Computed values

- La2FePtO6 (space group P-1): r2SCAN+U cell volume V 127.2 Å³, number of formula units Z 1
- CsKCaI4 (space group I4mm): r2SCAN+rVV10 cell volume (14 atoms) 671.3 Å³